First-principles data

PBEsol+DMFT predicts that Ni₃S in C2/m, #12 has an electronic heat capacity coefficient γ of 15.176 mJ/(mol K²).
PBEsol+DMFT predicts that AlCo₃Sc₂ in P6₃/mmc, #194 has an electronic heat capacity coefficient γ of 17.184 mJ/(mol K²).
PBEsol+DMFT gives ZnMn₂C in P6₃/mmc, #194 an electronic heat capacity coefficient γ of 71.84 mJ/(mol K²).
PBEsol+DMFT predicts that Ni₃Co in P6̄m2, #187 (+1.5% biaxial strain parallel to (0001), zero out-of-plane strain) has an electronic heat capacity coefficient γ of 76.64 mJ/(mol K²).
PBEsol+DMFT predicts that the (111) surface of Hf2Co6B in Fm-3m (17.2 Å film) has an electronic heat capacity coefficient γ of 43.443 mJ/(mol K²).
PBEsol+DMFT predicts that Ag₂Pd₅Mo in I4/mmm, #139 has an electronic heat capacity coefficient γ of 24.000 mJ/(mol K²).
PBEsol+DMFT gives TiHf₃CN₃ in P3m1, #156 an electronic heat capacity coefficient γ of 5.496 mJ/(mol K²).
PBEsol+DMFT predicts that Ir₂MoMg in P4/mmm, #123 has an electronic heat capacity coefficient γ of 5.596 mJ/(mol K²).
PBEsol+DMFT gives InAu₃Ni in I4mm, #107 (pressure: 10 GPa) an electronic heat capacity coefficient γ of 8.165 mJ/(mol K²).
PBEsol+DMFT predicts that paramontroseite VO2 in Pnma (-2.4% biaxial strain in the (010) plane) has an electronic heat capacity coefficient γ of 24.480 mJ/(mol K²).
PBEsol+DMFT predicts that VCr2Rh5 in I4/mmm has an electronic heat capacity coefficient γ of 59.472 mJ/(mol K²).
PBEsol+DMFT gives Co₂Ir in C2/m, #12 an electronic heat capacity coefficient γ of 32.64 mJ/(mol K²).